Simulation summary

crystal	space group	theory	volume-normalized absorption cross section of a small nanosphere in water (400–700 nm) [μm²/μm³]	volume-normalized absorption cross section of a small nanosphere in water (700–1350 nm) [μm²/μm³]
orthorhombic Ba₄NiGa₃	No. 25	r²SCAN	20	7.2